Computed values

Formula; Space group; Case; Method; Remark; Result
Ba2CaAl; P4mm, #99; -; OFR2; -; "density of states within about 0.2 eV of the Fermi level 1.281 states/eV per atom; mean Fermi velocity 2.535 10⁵ m/s"
IrNi2AgO6; R3, #146; -; r2SCAN+rVV10; doubtful; "density of states within about 0.2 eV of the Fermi level 0.588 states/eV per atom; spin polarisation near the Fermi level -4.81 %; largest spin moment on one atom 1.416 μB"
WCo8; I4/mmm; -; LDA; -; "density of states within about 0.2 eV of the Fermi level 1.372 states/eV per atom; spin polarisation near the Fermi level -50.84 %; largest spin moment on one atom 1.214 μB"
La2NiSn4(010) surface; Amm2, #38; 11.3 Å thick film; SOGGA; -; density of states within about 0.2 eV of the Fermi level 0.818 states/eV per atom
Mg3Ca; I4/mmm, #139; -; vdW-DF-cx; -; density of states within about 0.2 eV of the Fermi level 0.614 states/eV per atom
YCo2NiGa4; R-3m, #166; ε = -1.5% along [0001], all other strain components zero; r2SCAN+rVV10; -; "density of states within about 0.2 eV of the Fermi level 0.518 states/eV per atom; energy relative to the unstrained cell 1.882 meV/atom; uniaxial stress, positive in tension -2.799 GPa"
NiAgCu2; R-3m; -; HSE06; -; "density of states within about 0.2 eV of the Fermi level 0.355 states/eV per atom; mean Fermi velocity 8.188 10⁵ m/s"
AgCo7; P-6m2, #187; -; BEEF-vdW; -; "density of states within about 0.2 eV of the Fermi level 0.777 states/eV per atom; spin polarisation near the Fermi level -64.15 %; largest spin moment on one atom 1.695 μB"
Ti4BN3; Pm-3m, #221; in the unit cell of Hf4BN3; r2SCAN+SOC; -; density of states within about 0.2 eV of the Fermi level 0.443 states/eV per atom
LiGaSTe; P3m1, #156; -; r2SCAN+rVV10; -; density of states within about 0.2 eV of the Fermi level 0.294 states/eV per atom
CuGeAsS; R3m, #160; -; rVV10; -; density of states within about 0.2 eV of the Fermi level 0.080 states/eV per atom
ZrNbAlC; P63mc, #186; -; HSE06; -; density of states within about 0.2 eV of the Fermi level 0.264 states/eV per atom
ordered Ta0.8Nb0.2C(001) surface; I4/m, #87; 4.4 Å thick film; HSE12s; doubtful; density of states within about 0.2 eV of the Fermi level 0.250 states/eV per atom
NiCuAl; Imma, #74; -; HISS; -; density of states within about 0.2 eV of the Fermi level 0.358 states/eV per atom
ordered Ti0.5Hf0.5CuGe2; P4mm, #99; -; TPSS; -; density of states within about 0.2 eV of the Fermi level 0.442 states/eV per atom
Pt5Ag; Cmmm; -; rVV10; -; density of states within about 0.2 eV of the Fermi level 1.115 states/eV per atom
La4CSeS2; P2/m, #10; -; PBEsol; -; "density of states within about 0.2 eV of the Fermi level 0.357 states/eV per atom; shear modulus (Hill average) 46.64 GPa; Young's modulus (Hill average) 118.7 GPa; Poisson's ratio (Hill average) 0.272; longitudinal speed of sound in a polycrystal 4.961 km/s; transverse speed of sound in a polycrystal 2.775 km/s"
Hf2TiN3; I4/mmm, #139; -; HSE06; -; density of states within about 0.2 eV of the Fermi level 0.274 states/eV per atom
NbVInC; P-3m1; -; r2SCAN; -; density of states within about 0.2 eV of the Fermi level 0.604 states/eV per atom
ScPtCd; I4mm, #107; in the unit cell of ScPtAu; WC; -; "density of states within about 0.2 eV of the Fermi level 0.329 states/eV per atom; mean Fermi velocity 5.296 10⁵ m/s"
dinickel germanide; P63/mmc, #194; uniaxially strained by +0.8% along [11-20]; PBEsol; -; "density of states within about 0.2 eV of the Fermi level 0.606 states/eV per atom; energy relative to the unstrained cell 0.351 meV/atom; uniaxial stress, positive in tension 1.240 GPa"
LaZrPd2; P4/mmm, #123; -; HSE06; -; "density of states within about 0.2 eV of the Fermi level 0.584 states/eV per atom; mean Fermi velocity 5.466 10⁵ m/s"
D022 VNi3; -; ε = +1.6% along [001], all other strain components zero; r2SCAN-L; -; "density of states within about 0.2 eV of the Fermi level 0.701 states/eV per atom; mean Fermi velocity 2.651 10⁵ m/s; energy relative to the unstrained cell 3.117 meV/atom; uniaxial stress, positive in tension 5.028 GPa"
TaPt; Cmcm; +3% biaxial strain in the (010) plane; PBEsol; -; "density of states within about 0.2 eV of the Fermi level 0.872 states/eV per atom; mean Fermi velocity 3.366 10⁵ m/s; energy relative to the unstrained cell 32.98 meV/atom; mean in-plane stress, positive in tension 10.22 GPa"
LaNiZn; P4/nmm, #129; in the unit cell of LaNiAl; LDA; -; density of states within about 0.2 eV of the Fermi level 1.031 states/eV per atom
Y5Ru4Ga(110) surface; P4/mmm, #123; 9.6 Å thick film; HSE06; doubtful; density of states within about 0.2 eV of the Fermi level 0.483 states/eV per atom
Cu2TeS; Cmc21; on the lattice of Ag2TeS; r2SCAN; doubtful: a control may not isolate what it is meant to, or may not be quite as described; density of states within about 0.2 eV of the Fermi level 0.102 states/eV per atom
Ti2BiAs; R-3m, #166; -; r2SCAN+rVV10; -; "density of states within about 0.2 eV of the Fermi level 0.638 states/eV per atom; mean Fermi velocity 2.694 10⁵ m/s"
Hf2NbBi; P4/mmm; on the lattice of Hf2NbSb; SCAN+rVV10; -; "density of states within about 0.2 eV of the Fermi level 0.592 states/eV per atom; mean Fermi velocity 4.693 10⁵ m/s"
RuCu2Al6(10-11) surface; P-3m1, #164; 9.9 Å thick film; HSE06; -; density of states within about 0.2 eV of the Fermi level 0.394 states/eV per atom
TaW3; P4/mmm, #123; -; PBEsol; -; "density of states within about 0.2 eV of the Fermi level 0.365 states/eV per atom; mean Fermi velocity 7.878 10⁵ m/s"
ordered ScTa0.5Nb0.5Ge; P-4m2, #115; -; PBEsol; -; "density of states within about 0.2 eV of the Fermi level 0.952 states/eV per atom; Drude plasma energy (mean over directions) 3.282 eV; Drude plasma energy (in the basal plane) 3.238 eV; Drude plasma energy (along c) 3.369 eV; resistivity times mean free path, ρλ (mean over directions) 12.17 10⁻¹⁶ Ω m²; resistivity times mean free path, ρλ (in the basal plane) 12.74 10⁻¹⁶ Ω m²"